First-principles data

With r2SCAN, we obtain for LaSc₂Ge₄ [Immm, orthorhombic] a cell volume (Z = 2) of 302.1 Å³ and a volume per atom of 21.58 Å³.
With HSE06, we obtain for TaB₂ [R3̄m, rhombohedral] a cell volume (hexagonal axes, Z = 3) of 93.27 Å³.
With r2SCAN, we obtain for Ba₂ZrGeO₆ [Fm3̄m, cubic] a cell volume of 529.0 Å³ and a number of atoms in the cell of 40.
With MACE-MPA-0 (machine-learned potential), we obtain for Pd₂Bi [Cmc2₁, orthorhombic] a cell volume (24 atoms) of 466.3 Å³.
Calculations on Sc₃Mo₂Ge₃ [P6₃/mcm, hexagonal] with r2SCAN yield a cell volume (Z = 2) of 280.6 Å³.
Calculations on Zr₂Al [I4/mcm, tetragonal] with HSE06 yield a cell volume (Z = 4) of 251.7 Å³.
Calculations on ZrSi₃C₂Ge₂ [P3m1, trigonal] with rVV10 yield a cell volume of 125.2 Å³ and a number of atoms in the cell of 8.
With PBE+D3(BJ), we obtain for B1 ZnO a cell volume (8 atoms) of 79.63 Å³.
With r2SCAN, we obtain for BaYSn [P4/nmm, tetragonal] a cell volume of 226.5 Å³ and a number of formula units Z of 2.
With LDA, we obtain for Hg₂SeS [P4̄m2, tetragonal] a cell volume of 105.9 Å³ and a number of formula units Z of 1.
Calculations on RbCu₄Se₃ [P4/mmm, tetragonal] with r2SCAN yield a cell volume (8 atoms) of 161.8 Å³.
Calculations on TiW3 [P4/mmm] with r2SCAN yield a cell volume of 63.32 Å³ and a number of formula units Z of 1.
Calculations on Ta₃Cr₂NiSi₃ [Amm2, orthorhombic] with PBE yield a cell volume of 250.2 Å³, a number of formula units Z of 2 and a volume per atom of 13.90 Å³.
With PBEsol, we obtain for Nb₂CP [P6₃/mmc, hexagonal] a cell volume (Z = 2) of 106.6 Å³ and a volume per atom of 13.33 Å³.
With PBEsol, we obtain for CdHg3BeSTe4 [Pm] a cell volume (Z = 2) of 599.1 Å³ and a volume per atom of 29.95 Å³.
Calculations on Cd₃Zn₂S₅ [C2, monoclinic] with PET-OMat-S+D3(BJ) (machine-learned potential) yield a cell volume of 453.9 Å³ and a number of formula units Z of 2.
Calculations on B20 RuGe with PBEsol yield a cell volume (8 atoms) of 112.7 Å³.
Calculations on WMo₃Se₈ [P6̄m2, hexagonal] with rVV10 yield a cell volume of 256.2 Å³, a number of formula units Z of 1 and a volume per atom of 21.35 Å³.
With PET-OMat-S (machine-learned potential), we obtain for Cd3HgTe4 [Pmm2] a cell volume of 292.2 Å³, a number of formula units Z of 1 and a volume per atom of 36.53 Å³.
With MACE-MPA-0 (machine-learned potential), we obtain for Nb₂IrPdSi₂ [Pmc2₁, orthorhombic] a cell volume of 178.5 Å³, a number of formula units Z of 2 and a volume per atom of 14.88 Å³.
Calculations on K₂PbSeSO₈ [R3m, rhombohedral] with LDA yield a cell volume (hexagonal axes, 39 atoms) of 529.4 Å³.
With PBEsol, we obtain for hexagonal close-packed Ru a cell volume of 26.69 Å³ and a number of atoms in the cell of 2.
With r2SCAN, we obtain for La₃YSc₄Sb₄ [I4mm, tetragonal] a cell volume (Z = 2) of 671.9 Å³ and a volume per atom of 28.00 Å³.
Calculations on Ga₇SbSi₈O₂₈ [P1, triclinic] with r2SCAN yield a cell volume of 495.0 Å³ and a number of atoms in the cell of 44.